Calculated properties

rubidium cerium terbium selenide Rb$_3$CeTb$_3$Se$_8$ in R$\bar{3}$m | DFT-HSE06 (remark: 4f levels left out) | calculated minimum direct energy gap 2.02 eV
Tl$_2$BiP$_2$S$_7$ in C2/c, using the r2SCAN-rVV10 relaxed structure | GLLB-SC | calculated minimum direct energy gap 3.62 eV